Simulation summary

SrCa3Sn2 (space group Pmc21) was studied in DFT-r2SCAN, where its Sn 5s orbital occupancy per atom equals 1.7, its band center ε_5s − E_VBM of occupied Sn states equals -6.67 eV, its Sn 5p orbital occupancy per atom equals 4.5 and its band center ε_5p − E_VBM of occupied Sn states equals -1.17 eV.
Within DFT-r2SCAN, Ba8RhPdAu2 (space group P2/m, monoclinic) is found to have an Au 5d orbital occupancy per atom of 9.8 and an Au 5d-band center vs. EF (occupied states) of -4.85 eV.
Gd(SeO4)Cl (space group C2/m, monoclinic) was studied in DFT-r2SCAN, where its Gd 5d orbital occupancy per atom equals 1.1, its band center ε_5d − E_VBM of occupied Gd states equals -3.59 eV, its Gd 4f orbital occupancy per atom equals 7.1, its band center ε_4f − E_VBM of occupied Gd states equals -3.39 eV, its Se 4p orbital occupancy per atom equals 1.4 and its band center ε_4p − E_VBM of occupied Se states equals -6.60 eV.
Within r²SCAN+rVV10, SrGdAgTe2Se (space group Cmcm, orthorhombic) is found to have an Ag 4d orbital occupancy per atom of 9.8, a band center ε_4d − E_VBM of occupied Ag states of -4.26 eV, a Gd 5d orbital occupancy per atom of 1.9, a Gd 4f orbital occupancy per atom of 7.1, a band center ε_4f − E_VBM of occupied Gd states of -5.33 eV and a Te 5s orbital occupancy per atom of 1.8.
Cu2AsSe3 (space group Fdd2, orthorhombic) was studied in DFT-r2SCAN, where its Cu 3d orbital occupancy per atom equals 9.7, its Cu 3d-band center vs. EF (occupied states) equals -2.35 eV, its As 4s orbital occupancy per atom equals 1.8, its As 4s-band center vs. EF (occupied states) equals -10.93 eV, its As 4p orbital occupancy per atom equals 2.8 and its Se 4p orbital occupancy per atom equals 4.6.
Within DFT-r2SCAN, Zr15N16 (space group P-1, triclinic) is found to have a Zr 4d orbital occupancy per atom of 2.4, a Zr 4d-band center vs. EF (occupied states) of -4.30 eV, a N 2p orbital occupancy per atom of 4.1 and a N 2p-band center vs. EF (occupied states) of -4.98 eV.
Within r²SCAN+rVV10, C19H14N2O4 (space group P-1, triclinic) is found to have a C 2p orbital occupancy per atom of 2.6, a band center ε_2p − E_VBM of occupied C states of -5.68 eV, a H 1s orbital occupancy per atom of 0.6, a band center ε_1s − E_VBM of occupied H states of -6.73 eV, an O 2p orbital occupancy per atom of 4.4 and a band center ε_2p − E_VBM of occupied O states of -4.64 eV.
Within DFT-r2SCAN, CsMgCoH6 (space group P312) is found to have a Cs 5p orbital occupancy per atom of 6.0, a band center ε_5p − E_VBM of occupied Cs states of -8.45 eV, a Co 3d orbital occupancy per atom of 8.0, a band center ε_3d − E_VBM of occupied Co states of -0.72 eV, a H 1s orbital occupancy per atom of 1.4 and a band center ε_1s − E_VBM of occupied H states of -2.80 eV.
Within r²SCAN+rVV10, La4Au3Sb8 (space group P-4m2, tetragonal) is found to have a La 5d orbital occupancy per atom of 2.2, a La 5d-band center vs. EF (occupied states) of -2.54 eV, a La 4f orbital occupancy per atom of 0.2, a La 4f-band center vs. EF (occupied states) of -1.42 eV, an Au 5d orbital occupancy per atom of 9.6 and an Au 5d-band center vs. EF (occupied states) of -4.80 eV.
Zr9V4S (space group Cmcm) was studied in DFT-r2SCAN, where its Zr 4d orbital occupancy per atom equals 3.1, its Zr 4d-band center vs. EF (occupied states) equals -1.41 eV, its V 3d orbital occupancy per atom equals 3.9, its V 3d-band center vs. EF (occupied states) equals -1.16 eV, its S 3p orbital occupancy per atom equals 4.5 and its S 3p-band center vs. EF (occupied states) equals -5.91 eV.
ScPd5Ga (space group P4/mmm, tetragonal) was studied in DFT-r2SCAN, where its Ga 4p orbital occupancy per atom equals 2.1 and its Ga 4p-band center vs. EF (occupied states) equals -3.03 eV.
CrSbBr6 (space group C2, monoclinic) was studied in r²SCAN+U+rVV10, where its Cr 3d orbital occupancy per atom equals 4.5, its band center ε_3d − E_VBM of occupied Cr states equals -2.79 eV, its Sb 5s orbital occupancy per atom equals 2.0, its band center ε_5s − E_VBM of occupied Sb states equals -7.65 eV, its Sb 5p orbital occupancy per atom equals 2.1 and its Br 4p orbital occupancy per atom equals 5.3.
Pd3Al (space group I4/mcm, tetragonal) was studied in DFT-r2SCAN, where its Pd 4d orbital occupancy per atom equals 9.3, its Pd 4d-band center vs. EF (occupied states) equals -2.84 eV, its Al 3p orbital occupancy per atom equals 1.9 and its Al 3p-band center vs. EF (occupied states) equals -3.86 eV.
Within DFT-r2SCAN, SrCu5Ga2 (space group Immm, orthorhombic) is found to have a Cu 3d orbital occupancy per atom of 9.8, a Cu 3d-band center vs. EF (occupied states) of -3.03 eV, a Ga 4s orbital occupancy per atom of 1.5, a Ga 4s-band center vs. EF (occupied states) of -6.40 eV, a Ga 4p orbital occupancy per atom of 2.8 and a Ga 4p-band center vs. EF (occupied states) of -2.67 eV.
Within r²SCAN+rVV10, C14H20N2O2S (space group P21) is found to have a C 2p orbital occupancy per atom of 2.9, a band center ε_2p − E_VBM of occupied C states of -4.25 eV, a H 1s orbital occupancy per atom of 0.7, a band center ε_1s − E_VBM of occupied H states of -5.01 eV, an O 2p orbital occupancy per atom of 4.8 and a band center ε_2p − E_VBM of occupied O states of -3.21 eV.
Within r²SCAN+U+rVV10, Rb2Cu3NpF12 (space group C2, monoclinic) is found to have a Rb 4p orbital occupancy per atom of 6.0, a band center ε_4p − E_VBM of occupied Rb states of -9.54 eV, a Cu 3d orbital occupancy per atom of 9.1, a band center ε_3d − E_VBM of occupied Cu states of -4.11 eV, a Np 6d orbital occupancy per atom of 1.1 and a band center ε_6d − E_VBM of occupied Np states of -4.99 eV.
Within DFT-r2SCAN, CuCNH2S2 (space group P2_12_12_1, orthorhombic) is found to have a H 1s orbital occupancy per atom of 0.5, a band center ε_1s − E_VBM of occupied H states of -9.38 eV, a S 3p orbital occupancy per atom of 4.4 and a band center ε_3p − E_VBM of occupied S states of -3.69 eV.
Within r²SCAN+rVV10, SrLuCuTeSe2 (space group Cmcm, orthorhombic) is found to have a Lu 5d orbital occupancy per atom of 2.0, a Lu 4f orbital occupancy per atom of 14, a band center ε_4f − E_VBM of occupied Lu states of -5.32 eV, a Cu 3d orbital occupancy per atom of 9.8, a band center ε_3d − E_VBM of occupied Cu states of -2.36 eV and a Te 5s orbital occupancy per atom of 1.7.
C7H15B10N (space group P-1, triclinic) was studied in r²SCAN+rVV10, where its C 2p orbital occupancy per atom equals 2.8, its band center ε_2p − E_VBM of occupied C states equals -4.75 eV, its H 1s orbital occupancy per atom equals 0.8, its band center ε_1s − E_VBM of occupied H states equals -3.71 eV, its B 2p orbital occupancy per atom equals 2.2 and its band center ε_2p − E_VBM of occupied B states equals -3.22 eV.
Within DFT-r2SCAN, La2Pd2Ge3 (space group Cmcm, orthorhombic) is found to have a Ge 4s orbital occupancy per atom of 1.4, a Ge 4s-band center vs. EF (occupied states) of -8.66 eV, a Ge 4p orbital occupancy per atom of 2.8 and a Ge 4p-band center vs. EF (occupied states) of -2.82 eV.
Within DFT-r2SCAN, LaZnSn (space group P6_3/mmc, hexagonal) is found to have a La 5d orbital occupancy per atom of 2.3, a La 5d-band center vs. EF (occupied states) of -2.19 eV, a La 4f orbital occupancy per atom of 0.1, a La 4f-band center vs. EF (occupied states) of -1.61 eV, a Zn 3d orbital occupancy per atom of 9.9 and a Zn 3d-band center vs. EF (occupied states) of -7.59 eV.
LaNi2Au (space group Pmma) was studied in DFT-r2SCAN, where its La 5d orbital occupancy per atom equals 2.4, its La 5d-band center vs. EF (occupied states) equals -2.85 eV, its La 4f orbital occupancy per atom equals 0.2, its La 4f-band center vs. EF (occupied states) equals -2.19 eV, its Ni 3d orbital occupancy per atom equals 8.9 and its Ni 3d-band center vs. EF (occupied states) equals -1.75 eV.
Within DFT-r2SCAN, SrPtAuIn2 (space group P4/nmm) is found to have a Pt 5d orbital occupancy per atom of 9.2, a Pt 5d-band center vs. EF (occupied states) of -3.13 eV, an Au 5d orbital occupancy per atom of 9.7, an Au 5d-band center vs. EF (occupied states) of -4.77 eV, an In 5s orbital occupancy per atom of 1.4 and an In 5s-band center vs. EF (occupied states) of -5.70 eV.
C23H28NO3P (space group P1, triclinic) was studied in r²SCAN+rVV10, where its O 2p orbital occupancy per atom equals 4.6, its band center ε_2p − E_VBM of occupied O states equals -4.22 eV, its N 2p orbital occupancy per atom equals 3.6 and its band center ε_2p − E_VBM of occupied N states equals -5.83 eV.